[HSE06] Mg₂Hg₃S₅ (#119): cell volume (20 atoms) = 492.2 Å³
[r2SCAN] BeZn₂Ge₃As₆ (#5): unit cell volume (24 atoms) = 517.1 Å³, volume per atom = 21.55 Å³
[HSE06] In₂Ga₂AlP₅ (#119): cell volume (20 atoms) = 448.3 Å³, volume per atom = 22.42 Å³
[non-SCC DFTB (tight binding)] SiC (Cm) (remark: doubtful: it relaxed to a cell whose proportions differ from the given one's by over 8%): volume of the conventional unit cell = 199.7 Å³, number of formula units Z = 8
[SevenNet-l3i5 (machine-learned potential)] famatinite Cu3SbS4 (I-42m): volume of the unit cell = 317.2 Å³, number of formula units Z = 2, volume per atom = 19.82 Å³
[PBEsol] Ca2Mn4N2AsP (Amm2) (remark: not the ground state): unit cell volume = 256.7 Å³, number of formula units Z = 2
[r2SCAN] Mg₄CdS₅ (#160): volume of the unit cell (hexagonal axes, 30 atoms) = 696.6 Å³
[HSE06] Ag₄Au₅Zn (#10): unit cell volume = 172.6 Å³, number of formula units Z = 1
[r2SCAN] AlGa₂P₂Sb (#8): volume of the conventional unit cell = 275.0 Å³, number of atoms in the cell = 12, volume per atom = 22.92 Å³
[r2SCAN] Cs2NaScF6 (P4/mmm): unit cell volume = 173.8 Å³, number of atoms in the cell = 10, volume per atom = 17.38 Å³
[r²SCAN+SOC] Zn₂Ga₂Sn₂BiSb₅ (#5): unit-cell volume = 751.1 Å³, number of atoms in the cell = 24
[r2SCAN] K₄InPu₃O₁₂ (#139): conventional cell volume (40 atoms) = 601.6 Å³, volume per atom = 15.04 Å³
[PBEsol] HgCdSeTe (#115): cell volume V = 251.4 Å³, number of formula units Z = 2
[r2SCAN] Nb₃C₂S₂ (#164): cell volume = 103.5 Å³, number of formula units Z = 1
[r²SCAN+rVV10] BiPtTe (#31): volume of the conventional unit cell (Z = 2) = 156.3 Å³
[r2SCAN] Ti₄TaAg₃ (#123): cell volume V = 137.0 Å³, number of atoms in the cell = 8